Simulation summary

formula & space group & system & method & remark & result \\
\hline
SnLa2MgO6 & R-3 & uniaxial [0001] strain of +2.4% & r²SCAN+D3(BJ)-ATM & - & lowest optical phonon at the zone centre (negative if imaginary) -55.36 cm⁻¹; mean electronic relative permittivity 4.266; long-wavelength refractive index (mean over directions) 2.065; birefringence (extraordinary less ordinary index) -0.069 \\
Mn2MgP2 & P-3m1 & - & HSEsol & doubtful & lowest optical phonon at the zone centre (negative if imaginary) 125.7 cm⁻¹ \\
Y4NO3 & Pm-3m & - & SevenNet-0 (machine-learned potential) & - & lowest optical phonon at the zone centre (negative if imaginary) 97.87 cm⁻¹ \\
CdHgZnS3 & Pmm2 & - & DFT (PBEsol) & - & lowest optical phonon at the zone centre (negative if imaginary) 26.13 cm⁻¹ \\
ordered InP0.75As0.25 & P3m1 & uniaxial [0001] strain of +1.6% & HSE06 hybrid DFT & - & lowest optical phonon at the zone centre (negative if imaginary) 42.50 cm⁻¹ \\
Pt2YMgSi2 & P-3m1 & - & PET-OMat-S (machine-learned potential) & - & lowest optical phonon at the zone centre (negative if imaginary) 62.41 cm⁻¹ \\
Mg2Ba2SeS3 & Pmm2 & uniaxial [001] strain of +2% & r2SCAN meta-GGA & - & lowest optical phonon at the zone centre (negative if imaginary) 47.99 cm⁻¹; mean electronic relative permittivity 4.697; long-wavelength refractive index (mean over directions) 2.167 \\
AgCuCdSnSeS3 & P1 & +1.5% biaxial strain in the (010) plane & DFT (PBEsol) & - & lowest optical phonon at the zone centre (negative if imaginary) 45.85 cm⁻¹ \\
VInCaF6 & P312 & under uniaxial strain of -2.25% in the [0001] direction, other dimensions fixed & HSE06 hybrid DFT & - & lowest optical phonon at the zone centre (negative if imaginary) 54.98 cm⁻¹ \\
SiGe4C & P3m1 & under an applied pressure of 3 GPa & HSE06 hybrid DFT & - & lowest optical phonon at the zone centre (negative if imaginary) 65.95 cm⁻¹ \\
MoIr5Al4 & P4/mmm & - & PET-OMAD-S (machine-learned potential) & - & lowest optical phonon at the zone centre (negative if imaginary) 61.30 cm⁻¹ \\
V2Mn3 & I4/mmm & on the lattice of V2Ru3 & r2SCAN meta-GGA & doubtful & lowest optical phonon at the zone centre (negative if imaginary) 137.4 cm⁻¹ \\